- W5FeB4 (space group P4/m): PBE modulus of rigidity 180 GPa, E 456 GPa